DFT results

GeHgSe (space group P3m1, no. 156), mobile electrons by HSE06+SOC -> Seebeck coefficient S at T = 300 K and doping concentration 1e+18 cm⁻³ -363 uV/K, Seebeck coefficient S at T = 300 K and doping concentration 1e+19 cm⁻³ -244 uV/K, Seebeck coefficient S at T = 300 K and doping concentration 1e+20 cm⁻³ -86 uV/K, Seebeck coefficient S at T = 300 K and doping concentration 1e+21 cm⁻³ -27 uV/K
In2IrSn (space group Cmcm, no. 63) by DFT-r2SCAN -> tin 5s occupation number per atom 1.5, normalized first moment of the occupied Sn 5s projected density of states about EF -7.17 eV, tin 5p occupation number per atom 2.2, normalized first moment of the occupied Sn 5p projected density of states about EF -3.84 eV
C2TaV2 (space group R-3m, no. 166), on the lattice of HfV2C2 by DFT-PBEsol -> D(E) averaged from about 0.2 eV below to about 0.2 eV above EF 0.577 states/eV per atom
Li8N2Se (space group I41md, no. 109), Si_N defect, in the growth that favours it most by r2SCAN with HSE06 band edges (remark: further charges may be stable) -> energy of defect formation with the Fermi level at the gap centre 4.57 eV